Calculated properties

At the rev-vdW-DF2 level, Sc2Ge2Te5 (P-3m1, no. 164) shows a unit cell volume (Z = 1) of 256.8 Å³. At the LDA level, KCdP (P-6m2, no. 187) shows a unit cell volume (Z = 1) of 77.71 Å³ and a volume per atom of 25.90 Å³. According to PBEsol, Rb2PdSSe (Cm, no. 8) has a unit cell volume (40 atoms) of 1086 Å³. At the r2SCAN level, FeNi3S4 (P-43m) (remark: doubtful) shows a unit cell volume (8 atoms) of 136.3 Å³. At the PET-OMat-S (machine-learned potential) level, Au3Al2GaS6 (Cm, no. 8) shows a unit cell volume of 558.9 Å³ and a number of formula units Z of 2. At the MACE-MPA-0 (machine-learned potential) level, InAl3S6 (Cm) shows a unit cell volume of 411.7 Å³, a number of formula units Z of 2 and a volume per atom of 20.58 Å³. At the r2SCAN level, Lu3O4 (Pnma, no. 62) shows a unit cell volume (28 atoms) of 350.3 Å³. According to r2SCANh+SOC, Rb2Au2SeS (Amm2) has a unit cell volume (12 atoms) of 379.0 Å³ and a volume per atom of 31.58 Å³. According to HSE06, Pb4STeSe2 (P21/m) has a unit cell volume of 477.4 Å³ and a number of formula units Z of 2. At the GFN1-xTB (tight binding) level, Al3P2As (I-4m2) shows a unit cell volume (Z = 2) of 257.6 Å³ and a volume per atom of 21.47 Å³. At the PET-OMat-S (machine-learned potential) level, Zr6PtPd (Pm-3, no. 200) shows a unit cell volume of 163.8 Å³ and a number of formula units Z of 1. At the MS2 level, double perovskite La2MgTiO6 shows a unit cell volume of 241.4 Å³ and a number of atoms in the cell of 20. At the MACE-MPA-0 (machine-learned potential) level, Rb3Ca2Cl7 (I4/mmm, no. 139) shows a unit cell volume of 803.3 Å³ and a number of formula units Z of 2. At the PET-OMat-S (machine-learned potential) level, Li2CuW2O8 (P-1, no. 2) shows a unit cell volume (Z = 1) of 147.7 Å³. According to SCAN, Lu5In3 (P63/mcm, no. 193) has a unit cell volume of 418.9 Å³ and a number of atoms in the cell of 16. According to r2SCANh, Cu24P8TeSe16S15 (P1, no. 1) has a unit cell volume (64 atoms) of 1215 Å³ and a volume per atom of 18.98 Å³. According to PET-OMAD-S+D3(BJ) (machine-learned potential), InGaAlP3 (P3m1, no. 156) has a unit cell volume of 128.1 Å³ and a number of atoms in the cell of 6. According to r2SCAN, Sc6ZnAl3 (P21/m, no. 11) has a unit cell volume (Z = 2) of 404.8 Å³ and a volume per atom of 20.24 Å³. At the r2SCAN level, Ba2Si(BF4)2F6 (C2/m) shows a unit cell volume (Z = 2) of 489.1 Å³. At the r2SCAN level, Hg3IrO6 (C2/c, no. 15) shows a unit cell volume of 575.2 Å³ and a number of atoms in the cell of 40. At the PET-MAD-S 1.6 (machine-learned potential) level, AlInN2 (P-4m2, no. 115) shows a unit cell volume of 51.09 Å³ and a number of atoms in the cell of 4. At the PET-OMAD-S (machine-learned potential) level, Cd2SSe (P3m1, no. 156) shows a unit cell volume of 105.6 Å³, a number of atoms in the cell of 4 and a volume per atom of 26.40 Å³. At the r2SCAN+U level, Rb2CuNiF6 (P4/mbm, no. 127) shows a unit cell volume of 274.8 Å³, a number of atoms in the cell of 20 and a volume per atom of 13.74 Å³. At the PET-OMat-S (machine-learned potential) level, Ru2GeZn (P4/mmm, no. 123) shows a unit cell volume of 55.60 Å³ and a number of formula units Z of 1. According to MACE-MPA-0 (machine-learned potential), Hf6Ta4AlGaC4 (Cm, no. 8) has a unit cell volume of 517.8 Å³ and a number of atoms in the cell of 32. According to r2SCAN+rVV10, BaMgSiS4 (Ama2, no. 40) has a unit cell volume (28 atoms) of 707.8 Å³. At the MACE-MPA-0 (machine-learned potential) level, LaGaOSe2 (Pbcm) shows a unit cell volume of 413.9 Å³, a number of formula units Z of 4 and a volume per atom of 20.70 Å³. At the PET-MAD-S 1.6 (machine-learned potential) level, In3Ga2AlSb6 (P3m1, no. 156) shows a unit cell volume (Z = 1) of 384.5 Å³. At the r2SCAN level, LaAuZn2 (R3m, no. 160) shows a unit cell volume (hexagonal axes) of 261.3 Å³, a number of atoms in the cell of 12 and a volume per atom of 21.78 Å³. At the PET-OMAD-S (machine-learned potential) level, GaAlN2 (P3m1, no. 156) shows a unit cell volume (4 atoms) of 43.72 Å³ and a volume per atom of 10.93 Å³. At the LDA level, LiYTeSe (R3m, no. 160) shows a unit cell volume (hexagonal axes) of 287.0 Å³, a number of atoms in the cell of 12 and a volume per atom of 23.92 Å³. At the r2SCAN level, Ni6RhPd (P4/mmm, no. 123) shows a unit cell volume of 93.20 Å³ and a number of formula units Z of 1.